Computed values

1. Co₃Sb₅As (P2/m, monoclinic): r2SCAN E_hull 67 meV atom⁻¹, atomization energy per atom 3.40 eV per atom, electronic density of states at the Fermi level N(EF) 0.29 per eV per atom, Sommerfeld constant without mass enhancement 6.12 mJ/(mol K²), ρ_calc 8.21 g cm⁻³, spin-orbit-corrected formation energy per atom -0.086 eV per atom
2. Al₆Mn₂Hf₃ (Pmmn, orthorhombic): r2SCAN E_hull 60 meV atom⁻¹, atomization energy per atom 4.69 eV per atom, electronic density of states at the Fermi level N(EF) 0.42 per eV per atom, Sommerfeld constant without mass enhancement 11.0 mJ/(mol K²), ρ_calc 7.29 g cm⁻³, spin-orbit-corrected formation energy per atom -0.407 eV per atom
3. Zr5TaSi4 (P4/m): r2SCAN E_hull 7 meV atom⁻¹, atomization energy per atom 6.41 eV per atom, electronic density of states at the Fermi level N(EF) 0.58 per eV per atom, Sommerfeld constant without mass enhancement 13.6 mJ/(mol K²), ρ_calc 6.85 g cm⁻³, spin-orbit-corrected formation energy per atom -0.898 eV per atom
4. Ba2AgIn3Sn4 (P-4m2): r2SCAN E_hull 41 meV atom⁻¹, atomization energy per atom 3.15 eV per atom, electronic density of states at the Fermi level N(EF) 0.32 per eV per atom, Sommerfeld constant without mass enhancement 7.6 mJ/(mol K²), ρ_calc 6.57 g cm⁻³, spin-orbit-corrected formation energy per atom -0.431 eV per atom
5. InSc₂Se (P6₃/mmc, hexagonal): r²SCAN, harmonic first phonon band gap edge ratio from r2SCAN (upper/lower, 1 when there is no gap) 1, zero-point vibrational energy (ZPVE) from the r2SCAN meta-GGA 29.5 meV atom⁻¹, r2SCAN vibrational entropy at 298 K 146.8 J/(mol K)
6. SnNiRh₂ (Fm-3m, cubic), (110) face, 4.3 Å thick film: PBEsol+DMFT Sommerfeld coefficient γ 31.776 mJ/(mol K²)
7. BeCd₂O₃ (Cmc2₁, orthorhombic): r2SCAN phonon entropy at 50 K 15.0 J/(mol K), phonon entropy at 100 K 41.4 J/(mol K), phonon entropy at 200 K 89.4 J/(mol K), phonon entropy at 298 K 129.6 J/(mol K), phonon entropy at 600 K 218.4 J/(mol K), phonon entropy at 1000 K 291.0 J/(mol K)
8. NiIrScMg (F-43m, cubic): PBEsol+DMFT Sommerfeld coefficient γ 3.332 mJ/(mol K²)
9. GaZnLa₂ (P4/mmm, tetragonal): r2SCAN E_hull 37 meV atom⁻¹, atomization energy per atom 3.52 eV per atom, electronic density of states at the Fermi level N(EF) 1.15 per eV per atom, Sommerfeld constant without mass enhancement 10.88 mJ/(mol K²), ρ_calc 6.42 g cm⁻³
10. Pu₂LiF₈ (C2/m, monoclinic): r2SCAN E_hull 12 meV atom⁻¹, atomization energy per atom 5.23 eV per atom, electronic density of states at the Fermi level N(EF) 0.75 per eV per atom, Sommerfeld constant without mass enhancement 19.5 mJ/(mol K²), ρ_calc 7.38 g cm⁻³, spin-orbit-corrected formation energy per atom -3.856 eV per atom
11. Ni₃CoSrO₈ (R-3m, rhombohedral): PBEsol+DMFT Sommerfeld coefficient γ 20.72 mJ/(mol K²)
12. Zr2RuIn (P4/mmm), at 8 GPa: PBEsol+DMFT Sommerfeld coefficient γ 8.080 mJ/(mol K²)